First-principles data

Ga₂Mg₂SeS₄ (P3̄m1) / r2SCAN+rVV10 / bulk/shear modulus ratio: 1.73 / speed of longitudinal sound waves: 4.79 km s⁻¹ / v_t: 2.74 km s⁻¹ / Debye velocity: 3.05 km s⁻¹ / Debye temperature: 331 K / κ_min: 0.76 W m⁻¹ K⁻¹